compound & symmetry & case & method & remark & result \\
\hline
Ni$_{9}$IrPt$_{2}$ & #123 & - & DFT-r2SCAN & - & ρλ figure of merit along the worst transport axis 9.19 ×10⁻¹⁶ Ω m²; transport spin polarisation 48 % \\
HfZrO$_{4}$ & #109 & temperature: 600 K & DFT-r2SCAN & - & median heat-carrier MFP 18 nm; median group velocity of heat-carrying phonons 3.3 km/s; median phonon lifetime (heat-carrying modes) 4.4 ps \\
RbNaZnF$_{6}$ & #149 & - & DFT-PBEsol & doubtful: a missing or small moment may come from starting with too little spin, or none & lowest ω$_{opt}$(Γ) (< 0 if imaginary) 29.88 cm^-1 \\
VO & Pmmn & - & r²SCAN+U & - & thermal pressure coefficient along the a axis at 300 K 4.5 MPa/K; ∂P$_{b}$/∂T at constant strain at 300 K 4.2 MPa/K; c-axis thermal pressure coefficient at 300 K 4.5 MPa/K \\
Sr$_{2}$ZnBiAs & #11 & - & r²SCAN+rVV10 & - & square root of the per-axis mean-square displacement (MSD) of Sr at 298 K 0.122 angstrom; square root of the per-axis mean-square displacement (MSD) of Zn at 298 K 0.126 angstrom; square root of the per-axis mean-square displacement (MSD) of Bi at 298 K 0.116 angstrom; square root of the per-axis mean-square displacement (MSD) of As at 298 K 0.110 angstrom \\
MnMo$_{2}$Se$_{4}$S$_{2}$ & #9 & - & r²SCAN+rVV10 & - & bulk modulus B 46 GPa \\
CaCuAg$_{2}$Al$_{2}$ & #65 & - & DFT-r2SCAN & - & Ca 3d contribution to N(E$_{F}$) in states per eV per Ca atom 0.46; Cu 3d contribution to N(E$_{F}$) in states per eV per Cu atom 0.068; Ag 4d contribution to N(E$_{F}$) in states per eV per Ag atom 0.049; Al 3p contribution to N(E$_{F}$) in states per eV per Al atom 0.38 \\
K$_{2}$CuNbSe$_{4}$ (001) & #70 & - & r²SCAN+rVV10 & - & surface electron affinity (semilocal DFT) 2.91 eV; surface IE (semilocal DFT) 4.76 eV \\